When Al2 Cu2 Fe1 Pd1 Ti2 in P-4m2, #115 is calculated with r2SCAN, the number of 3d electrons per titanium atom in filled states is 2.9, the barycentre of the filled part of the Ti 3d band referenced to the Fermi energy is -2.00 eV, the number of 3d electrons per iron atom in filled states is 6.9, the barycentre of the filled part of the Fe 3d band referenced to the Fermi energy is -1.86 eV, the number of 4d electrons per palladium atom in filled states is 9.3 and the barycentre of the filled part of the Pd 4d band referenced to the Fermi energy is -4.07 eV.